DFT results

potassium erbium double sulfate (P2_1/c), 300 K / r²SCAN / median v_g of heat-carrying phonons: 2.4 km s⁻¹